AgSn2Sb2 (space group C2/m) by r2SCAN+rVV10 => quadrupole coupling size (Sb) 10.9 MHz, highest NQR line (Sb) 2.94 MHz
sodium indium chromium sulfide Na2InCrS4 (space group P2/m, No. 10) by r²SCAN => quadrupole coupling size (Cr) 2.50 MHz, highest NQR line (Cr) 1.30 MHz
lanthanum cobalt phosphide LaCoP (space group P63/mmc, No. 194) by r²SCAN => quadrupole coupling size (Co) 51.0 MHz, highest NQR line (Co) 10.9 MHz, field gradient Vzz (P) 0.25 ×10²¹ V/m², field gradient's asymmetry (P) 0.00
titanium chromium carbide TiCrC (space group P-62m, No. 189) by r²SCAN => quadrupole coupling size (Cr) 10.3 MHz, highest NQR line (Cr) 5.14 MHz
Sr2Li3C6O6N6F (space group P63/m, No. 176) by r²SCAN => quadrupole coupling size (Sr) 26.8 MHz, highest NQR line (Sr) 4.47 MHz, field gradient Vzz (C) 3.23 ×10²¹ V/m², field gradient's asymmetry (C) 0.10, field gradient Vzz (O) -12.3 ×10²¹ V/m², field gradient's asymmetry (O) 0.95
Hf-Ni-Ir compound HfNiIr2 (space group P4/mmm, No. 123) by r²SCAN => quadrupole coupling size (Ni) 6.68 MHz, highest NQR line (Ni) 3.34 MHz
gadolinium manganese silicide GdMnSi (space group P4/nmm, No. 129) by r²SCAN => quadrupole coupling size (Mn) 9.91 MHz, highest NQR line (Mn) 2.97 MHz, field gradient Vzz (Si) 0.94 ×10²¹ V/m², field gradient's asymmetry (Si) 0.35
palladium platinum boride Pd2Pt5B2 (space group P-1, No. 2) by r²SCAN => quadrupole coupling size (B) 0.879 MHz, highest NQR line (B) 0.470 MHz
La-Ru-Ga compound LaRuGa6 (space group P4/mmm, No. 123) by r²SCAN => quadrupole coupling size (Ru) 22.6 MHz, highest NQR line (Ru) 6.79 MHz
strontium calcium platinum boride SrCaPt8B2 (space group P6/mmm, No. 191) by r²SCAN => quadrupole coupling size (Ca) 2.19 MHz, highest NQR line (Ca) 0.469 MHz, field gradient's asymmetry (B) 0.00
manganese cobalt aluminum boride MnCoAlB2 (space group Amm2, No. 38) by r²SCAN => quadrupole coupling size (Co) 21.0 MHz, highest NQR line (Co) 4.43 MHz, field gradient Vzz (Al) -1.19 ×10²¹ V/m², field gradient's asymmetry (Al) 0.02, quadrupole coupling size (Al) 4.21 MHz, highest NQR line (Al) 1.26 MHz
Mg-Pd-Bi compound Mg2Pd9Bi (space group P4/mmm, No. 123) by r²SCAN => quadrupole coupling size (Bi) 62.3 MHz, highest NQR line (Bi) 10.4 MHz
Cs-K-Au-Bi compound CsK2Au3Bi2 (space group R-3m, No. 166) by r2SCAN+rVV10 => quadrupole coupling size (K) 2.82 MHz, highest NQR line (K) 1.41 MHz, field gradient Vzz (Bi) 15.7 ×10²¹ V/m², field gradient's asymmetry (Bi) 0.00, quadrupole coupling size (Bi) 161 MHz, highest NQR line (Bi) 26.8 MHz
bismuth gallium fluoride BiGaF6 (space group R-3, No. 148) by r²SCAN => quadrupole coupling size (Ga) 2.31 MHz, highest NQR line (Ga) 1.15 MHz, field gradient Vzz (F) 10.9 ×10²¹ V/m², field gradient's asymmetry (F) 0.27
calcium palladium zinc silicide Ca2Pd4ZnSi3 (space group P-4m2, No. 115) by r²SCAN => quadrupole coupling size (Zn) 8.27 MHz, highest NQR line (Zn) 2.48 MHz
Nb-Mn-Pt compound Nb2MnPt3 (space group Cmmm, No. 65) by r²SCAN => quadrupole coupling size (Mn) 2.24 MHz, highest NQR line (Mn) 0.667 MHz
strontium lanthanum antimonide SrLa3Sb3 (space group P213, No. 198) by r2SCAN+rVV10 => quadrupole coupling size (Sb) 91.4 MHz, highest NQR line (Sb) 27.3 MHz
W2CrLi4SbO12 (space group P1, No. 1) by r2SCAN+U => quadrupole coupling size (Sb) 41.0 MHz, highest NQR line (Sb) 12.0 MHz
PdC8O2N2H10I2 (space group P-1) by r2SCAN+rVV10 => quadrupole coupling size (O) 8.43 MHz, highest NQR line (O) 2.53 MHz, field gradient Vzz (I) 58.6 ×10²¹ V/m², field gradient's asymmetry (I) 0.18, quadrupole coupling size (I) 974 MHz, highest NQR line (I) 290 MHz
CsPt(SO4)2 (space group P-1) by r²SCAN => quadrupole coupling size (S) 8.51 MHz, highest NQR line (S) 4.82 MHz
Mn2CaAsN (space group Cmcm, No. 63) by r²SCAN => quadrupole coupling size (Mn) 63.1 MHz, highest NQR line (Mn) 18.2 MHz, field gradient Vzz (As) 2.32 ×10²¹ V/m², field gradient's asymmetry (As) 0.44, quadrupole coupling size (As) 17.4 MHz, highest NQR line (As) 9.00 MHz
Sr2GdCu2NbO8 (space group I4/mcm) by r2SCAN+U => quadrupole coupling size (Gd) 183 MHz, highest NQR line (Gd) 91.5 MHz, field gradient Vzz (Cu) -12.0 ×10²¹ V/m², field gradient's asymmetry (Cu) 0.00, quadrupole coupling size (Cu) 63.7 MHz, highest NQR line (Cu) 31.8 MHz
cesium manganese neptunium chloride CsMnNpCl6 (space group Imma, No. 74) by r2SCAN+U => quadrupole coupling size (Mn) 29.0 MHz, highest NQR line (Mn) 8.69 MHz
V-Co-Ga compound VCoGa (space group P63/mmc, No. 194) by r²SCAN => quadrupole coupling size (Co) 18.5 MHz, highest NQR line (Co) 3.97 MHz, field gradient Vzz (Ga) 3.58 ×10²¹ V/m², field gradient's asymmetry (Ga) 0.00, quadrupole coupling size (Ga) 14.8 MHz, highest NQR line (Ga) 7.39 MHz